Calculated properties

Crystal	Space group	Method	Result
Na2VOF5	P1	DFT (r2SCAN)	volume of the unit cell 139.9 Å³; number of atoms in the cell 9; volume per atom 15.54 Å³
Li4PtO4	I4/m	r²SCAN+rVV10	unit cell volume 169.5 Å³; number of formula units Z 2; volume per atom 9.417 Å³